First-principles data

| formula | symmetry | theory | lowest zone-center optical phonon frequency (negative if imaginary) [1/cm] |
|---|---|---|---|
| Fe7Co | R-3m | EAM (force field) | 139.8 |